DFT results

r2SCAN run on orthorhombic ScRhSi2 in #62 finished: λ × mean-squared phonon energy from r2SCAN (SOC correction included, if any) = 188 meV², logarithmic average phonon frequency ω_log in r2SCAN, including any spin-orbit correction = 24.7 meV, clean-limit depairing current density = 0.00 MA/cm²
Eliashberg theory (on r²SCAN's linear response, with PBEsol's spin-orbit correction) run on tetragonal YHf2Ga9 in #123 finished: λ × mean-squared phonon energy from r2SCAN (SOC correction included, if any) = 115 meV², logarithmic average phonon frequency ω_log in r2SCAN, including any spin-orbit correction = 12.1 meV
r2SCAN run on trigonal ZrNb3In2C2 in #156 finished: λ × mean-squared phonon energy from r2SCAN (SOC correction included, if any) = 339 meV², ω_log = 22.9 meV